Computed values

| Formula | Space group | Case | Method | Remark | Result |
|---|---|---|---|---|---|
| monoclinic Sc4Co2In5 | P2/m, No. 10 | - | r2SCAN meta-GGA | - | mean field temperature 750 K; Curie Weiss temperature 750 K |
| In0.489Al0.511As | F-43m, No. 216 | random mixed crystal | HSE06 hybrid DFT | - | gaps to the conduction edge at other points (X) 2.07 eV |
| Ta5SnB2 | I4/mcm | - | r2SCAN meta-GGA | - | resistivity times mean free path along worst axis 21.6 ×10⁻¹⁶ Ω m² |
| tetragonal ordered CaZn2In1.5Ga0.5 | P-4m2, No. 115 | - | r2SCAN meta-GGA | - | nearest neighbours (Zn–In) 2.61 Å; nearest neighbours (Zn–Ga) 2.68 Å; nearest neighbours (Ca–Zn) 3.28 Å |
| monoclinic CuMnRuO6 | C2/c, No. 15 | - | r2SCAN+U | - | nearest neighbours (Ru–O) 1.86 Å; nearest neighbours (Mn–O) 1.88 Å; nearest neighbours (Cu–O) 1.98 Å |
| monoclinic Na2TlIrCl8 | P2/m, No. 10 | - | r2SCAN+rVV10 | - | mean Bader charge (Na) 0.88 e; mean Bader charge (Tl) 1.33 e; mean Bader charge (Ir) 1.13 e; mean Bader charge (Cl) -0.53 e |
| triclinic C14H14O2 | P-1, No. 2 | - | r2SCAN+rVV10 shifted to the HSE06 gap | - | refractive index at 589 nm (at 29° from b) 1.59; refractive index at 589 nm (at 52° from a) 1.79; refractive index at 589 nm (at 15° from c) 1.95 |
| cubic CsPbCl3 | Pm-3m, No. 221 | (001) plane strained biaxially by -3% | GGA-PBEsol | without LO-TO splitting | highest zone-center phonon frequency 192 cm⁻¹ |
| tetragonal La2ReO5 | I4/m, No. 87 | - | r2SCAN+rVV10 | - | shear modulus 61 GPa; Young's modulus 162 GPa |
| tetragonal LaRu2Ga2 | I4/mmm, No. 139 | - | HSE06 hybrid DFT | - | volume 18.9 Å³ per atom |
| trigonal Gd2SiAt2 | P-3m1, No. 164 | - | r2SCAN+rVV10 | - | formation energy -1.14 eV per atom |
| BaAl2Te2Se2 | Cccm | at 600 K | r2SCAN+rVV10 | - | median speed (heat carriers along the worst direction) 1.3 km/s; median lifetime (heat carriers along the worst direction) 6.0 ps |